Simulation summary

According to DFT-PBE, CsCr2S2 (I4/mmm, no. 139) has a volume of 22 Å³ per atom.
At the DFT-r2SCAN level, In2CrS4 (I41/amd, no. 141) shows a volume of 22 Å³ per atom.
According to DFT-HSE06, Sr3SiI2 (Immm) has a calculated band gap of 0.5 eV.
At the r2SCAN+rVV10 level, BiInSe2I (R3m) shows a density of 6.21 g/cm³, an energy above competing phases of 13 meV/atom and a cohesive energy of 2.95 eV/atom.
According to DFT-HSE06, Na2Al2O(BO3)2 (P-3m1) has a magnetic moment of 0.0 μB per atom.
According to DFT-r2SCAN, RbKP2O6 (C2) has a formation energy of -2.4 eV per atom.
At the DFT-r2SCAN level, Mn3CuAu (P4/nmm, no. 129) shows a density of 9.68 g/cm³, a cohesive energy of 3.61 eV/atom and a states at Fermi level of 0.30 per eV per atom.
According to DFT-r2SCAN, Fr2PoO3 (P21/c, no. 14) has a formation energy of -1.4 eV per atom.